Computed values

With vdW-DF3-opt1, we obtain for HfSnO4 [I-4m2] a unit cell volume of 167.5 Å³, a number of atoms in the cell of 12 and a volume per atom of 13.96 Å³.
With vdW-DF-cx, we obtain for In2AlP3 [P-3m1, trigonal] a volume of the unit cell of 117.3 Å³ and a number of atoms in the cell of 6.
Calculations on La2Ge2Se [R-3m, rhombohedral] with PET-OMAD-S (machine-learned potential) yield a unit cell volume (hexagonal axes) of 377.8 Å³ and a number of atoms in the cell of 15.
With HSE06, we obtain for CaZn2AlSi [I-4m2, tetragonal] a cell volume of 185.8 Å³ and a number of formula units Z of 2.
Calculations on Li2SrTa2Se7 [I4/mmm, tetragonal] with PBE yield a cell volume V of 571.1 Å³ and a number of atoms in the cell of 24.
Calculations on WCu3As4 [Cm] with r2SCAN+rVV10 yield a volume of the conventional unit cell (160 atoms) of 2648 Å³.
With PBEsol, we obtain for MgScPdSn [F-43m, cubic] a unit cell volume (Z = 4) of 302.1 Å³.
Calculations on Ce6WO12 [R-3, rhombohedral] with r2SCAN+U yield a unit cell volume (hexagonal axes, Z = 3) of 868.1 Å³ and a volume per atom of 15.23 Å³.